Calculated properties

Q: What does LDA give for corundum V2O3 (space group R-3c) (remark: other calculations of this phase find no net moment)?
A: The total spin moment is 1.60 μB/formula unit.

Q: What does r2SCAN+rVV10 give for tetragonal KSrAuTe (space group No. 123)?
A: The total magnetic moment is 0.00 μB per formula unit.

Task: estimate the r2SCAN result for cubic Ra2InPaO6 (space group No. 225).
Answer: net moment per formula unit 0.00 μB

Task: estimate the revPBE result for tetragonal CeRu2Si2 (space group No. 139) (remark: in its own antiferromagnetic order).
Answer: total magnetic moment 0.00 μB per formula unit

Q: What does r2SCAN give for cubic Sr2NiO4 (space group No. 227)?
A: The magnetic moment is 4.00 μB/formula unit.

Q: What does r2SCAN give for trigonal Sc2NbN3 (space group No. 164)?
A: The total magnetic moment is 0.00 μB/formula unit.

Q: What does PBE give for hexagonal ZrRuSi (space group No. 189)?
A: The magnetic moment per formula unit is 0.00 μB.

Q: What does r2SCAN give for rhombohedral In4Hf3O12 (space group No. 146)?
A: The net magnetic moment is 0.00 μB per formula unit.

Q: What does r2SCAN give for cubic MgPtGa2 (space group No. 216)?
A: The net moment is 0.00 μB/formula unit.

Task: estimate the PBEsol result for MoMnCdAl9 (space group P-6m2) (remark: another spin order may be lower).
Answer: net magnetic moment 1.08 μB per formula unit

Task: estimate the r2SCAN+U+rVV10 result for monoclinic Na2MnI5 (space group No. 8).
Answer: net moment 4.01 μB/formula unit

Task: estimate the r2SCAN result for trigonal Zr8Pb3C7 (space group No. 164).
Answer: magnetic moment per formula unit 0.00 μB

Q: What does r2SCAN+rVV10 give for Rb2Ba3GaTa3O13 (space group Cmcm)?
A: The magnetic moment per formula unit is 0.00 μB.

Q: What does r2SCAN+rVV10 give for monoclinic In8Te12Se3 (space group No. 15)?
A: The total magnetic moment is 0.00 μB/formula unit.

Q: What does PBEsol give for lacunar spinel AlMo4S8 (space group No. 216)?
A: The magnetic moment is 0.98 μB per formula unit.

Q: What does r2SCAN give for monoclinic K2Cu2IrO6 (space group No. 12)?
A: The total magnetic moment per formula unit is 0.00 μ_B.

Task: estimate the HSE06 result for rhombohedral GdCuO2 (space group No. 166) (remark: other calculations of this phase find no net moment).
Answer: magnetic moment per formula unit 7.0 μB

Task: estimate the r2SCAN result for monoclinic Ag2InGaTe2Se2 (space group No. 5).
Answer: magnetic moment 0.00 μB/formula unit

Q: What does r2SCAN give for tetragonal V3B2 (space group No. 127)?
A: The total magnetic moment per formula unit is 0.00 μB.

Q: What does r2SCAN give for orthorhombic TlCdHfF7 (space group No. 63)?
A: The net magnetic moment is 0.00 μB per formula unit.

Task: estimate the HSE06 result for CsTl2BiF6 (space group Pmmm).
Answer: net moment 0.00 μB/formula unit

Task: estimate the PBE+U result for rhombohedral Eu5Mn2C6 (space group No. 166) (remark: another spin order may be lower).
Answer: magnetic moment 30.20 μB/formula unit

Q: What does PBEsol+SOC give for trigonal GdLa2O3 (space group No. 164) (remark: other calculations of this phase find no net moment)?
A: The magnetic moment is 6.60 μB/formula unit.

Q: What does r2SCAN give for Sc6O5 (space group Cmmm)?
A: The magnetic moment is 0.00 μB/formula unit.